Simulation summary

Crystal	Symmetry	Method	Result
CdZn(CO3)2	P-1	r²SCAN	unit cell volume (30 atoms) 311.1 Å³
AuNi2Zn	I-4m2	PBEsol	unit cell volume (8 atoms) 101.0 Å³
YZr$_2$NbO$_8$	#82	HSE06	volume of the conventional unit cell (24 atoms) 279.1 Å³; volume per atom 11.63 Å³
ZrTi$_4$Mn	#2	HSE06	unit cell volume (Z = 1) 100.6 Å³